Calculated properties

Task: estimate the rev-vdW-DF2 result for Sn4C3Ge [P3m1].
Answer: cell volume V (Z = 1) 151.9 Å³ and volume per atom 18.99 Å³

Task: estimate the DFT (r2SCAN) result for LiCo3Ni4Si14 [C2/m, monoclinic].
Answer: volume of the unit cell 542.5 Å³ and number of atoms in the cell 44

Task: estimate the DFT-PBE result for Hf5C2N3 [R-3m].
Answer: volume of the conventional unit cell (hexagonal axes) 361.1 Å³, number of atoms in the cell 30 and volume per atom 12.04 Å³

Task: estimate the DFT (LDA) result for Al3P2As [Imm2].
Answer: conventional cell volume 250.7 Å³ and number of formula units Z 2

Q: What does DFT-PBEsol give for PtNiGe [P4/nmm]?
A: The volume of the conventional unit cell is 80.51 Å³ and the number of formula units Z is 2.

Q: What does DFT-PBEsol give for GdAlF6 [Fm-3m]?
A: The unit-cell volume is 519.1 Å³ and the number of formula units Z is 4.

Q: What does DFT (r2SCAN) give for AgF4 [Fdd2, orthorhombic]?
A: The unit cell volume is 536.0 Å³, the number of formula units Z is 8 and the volume per atom is 13.40 Å³.

Q: What does SOGGA give for Sr3Se2Te [P-3m1, trigonal]?
A: The cell volume (Z = 1) is 189.5 Å³.

Task: estimate the r2SCAN+rVV10 result for Rb2Tl3NpS6 [C2/m, monoclinic].
Answer: unit-cell volume 710.6 Å³ and number of formula units Z 2

Task: estimate the DFT (r2SCAN) result for Ag6O(AsO4)2 [I4/mmm].
Answer: volume of the unit cell (Z = 2) 483.8 Å³

Q: What does DFT (r2SCAN) give for GaRhTeO6 [P4_2nm, tetragonal]?
A: The unit cell volume is 191.5 Å³, the number of atoms in the cell is 18 and the volume per atom is 10.64 Å³.

Q: What does HSE03 give for YCo2As2 [I4/mmm, tetragonal]?
A: The unit cell volume (10 atoms) is 156.4 Å³.

Q: What does DFT (r2SCAN) give for ScPt2Ga4 [R-3m, rhombohedral]?
A: The cell volume (hexagonal axes) is 347.8 Å³, the number of atoms in the cell is 21 and the volume per atom is 16.56 Å³.

Q: What does DFT (r2SCAN) give for NbMnCoAl [F-43m, cubic]?
A: The volume of the unit cell (Z = 4) is 206.3 Å³.

Task: estimate the PET-OMAD-S+D3(BJ) (machine-learned potential) result for GaAl2NP2 [Imm2, orthorhombic].
Answer: cell volume V (12 atoms) 195.4 Å³ and volume per atom 16.28 Å³

Task: estimate the DFT-PBEsol result for IrNi7 [Fm-3m, cubic].
Answer: conventional cell volume 350.9 Å³, number of atoms in the cell 32 and volume per atom 10.97 Å³